We ran the RPA on formation and cohesion (on r2SCAN's orbitals) on Mg3TeSe2 (space group Cc) and found that its RPA cohesive energy is 3.21 eV/atom and its ACFDT-RPA formation energy is -1.37 eV/atom. We ran the RPA on formation and cohesion (on r2SCAN's orbitals) on α-strontium carbodiimide (space group Pnma) and found that its RPA cohesive energy is 5.42 eV/atom and its ACFDT-RPA formation energy is -0.88 eV/atom. As measured, SrCN2 (phase not stated) has a formation enthalpy of -0.786 eV/atom (298 K). We ran the RPA on formation and cohesion (on r2SCAN's orbitals) on TiMoP2 (space group Imm2) and found that its RPA cohesive energy is 5.34 eV/atom.